DFT results

Mn3Fe (Pmm2, #25) was studied in r²SCAN, where its normalized volume derivative of the magnetic moment, (V/M)(dM/dV) equals 0.62 and its bulk modulus of elasticity equals 90.2 GPa.
Within HSE06+SOC, SrMgSn (Pnma, #62) is found to have a σ_c/τ (undoped, 300 K) of 1.2 ×10¹⁸ per Ω m s, a σ_c/τ (undoped, 600 K) of 3.7 ×10¹⁸ per Ω m s and a σ_c/τ (undoped, 900 K) of 7.4 ×10¹⁸ per Ω m s.